PBE run on Na₄OI₂ (space group I4/mmm, No. 139) finished: calculated band gap = 2.24 eV
LDA run on HfPd2Si2 (space group I4/mmm) finished: calculated band gap = 0.00 eV